Simulation summary

When SrPd3Bi2 (C2/m) is calculated with r²SCAN+rVV10, the net magnetic moment per formula unit is 0.00 μB.

We ran r²SCAN+rVV10 on Cr$_3$O$_7$Se$_2$F$_5$ (P1) and found that its net magnetic moment per formula unit is 0.00 μB.

When AuCu$_8$Ba$_7$Si$_{16}$O$_{48}$ (P1) is calculated with hybrid DFT (HSE06) (remark: the magnetic order is undecided), the net magnetic moment per formula unit is 1.00 μB.

We ran DFT (r2SCAN) on FeHf$_2$N (P6$_3$/mmc) (remark: another spin order may be lower) and found that its net magnetic moment per formula unit is 1.15 μB.

When Zn$_5$Pt$_6$Mn (Cmmm) is calculated with hybrid DFT (HSE06) (remark: not the ground state), the net magnetic moment per formula unit is 4.53 μB.

When VSrF$_6$ (R$\bar{3}$m) is calculated with v2-sregTM (remark: another spin order may be lower), the net magnetic moment per formula unit is 1.00 μB.

When CoNiCu$_2$Te$_8$ (P$\bar{3}$m1) is calculated with r²SCAN+rVV10, the net magnetic moment per formula unit is 0.00 μB.

We ran DFT (r2SCAN) on Au$_2$FeSb (I4/mmm) (remark: not the ground state) and found that its net magnetic moment per formula unit is 3.18 μB.

We ran PBEsol+SOC on americium triiodide (P6$_3$/m) (remark: another spin order may be lower) and found that its net magnetic moment per formula unit is 5.73 μB.

We ran DFT (r2SCAN) on NbAgCs$_2$Se$_4$ (Fddd) and found that its net magnetic moment per formula unit is 0.00 μB.

When SnGeTe$_2$ (Pmc2$_1$) is calculated with DFT (r2SCAN), the net magnetic moment per formula unit is 0.00 μB.

When PdCoFe$_4$ (Pm) is calculated with DFT (PBEsol) (remark: another spin order may be lower), the net magnetic moment per formula unit is 12.36 μB.

When Sn$_2$CdMgAs$_4$ (I$\bar{4}$) is calculated with DFT (r2SCAN), the net magnetic moment per formula unit is 0.00 μB.

We ran DFT (r2SCAN) on BeNa$_2$SiO$_4$ (I$\bar{4}$) and found that its net magnetic moment per formula unit is 0.00 μB.

We ran rVV10 on C4H12Br2CuN20 (P4nc) (remark: another spin order may be lower) and found that its net magnetic moment per formula unit is 1.00 μB.

When Lu2Hf2N3 (R-3m) is calculated with DFT (r2SCAN), the net magnetic moment per formula unit is 0.00 μB.